DFT results

Compound  Space group  Method  Result
Gd₃ScO  No. 221  r²SCAN  minimum gadolinium–oxygen bond distance d_min 2.46 Å; minimum gadolinium–scandium bond distance d_min 3.48 Å
LiSbF₄  No. 198  r²SCAN  minimum lithium–fluorine bond distance d_min 1.84 Å; minimum antimony–fluorine bond distance d_min 1.97 Å